First-principles data

* intermetallic Ag$_{7}$Cd in #225: GGA-PBEsol volume 17.0 Å³/atom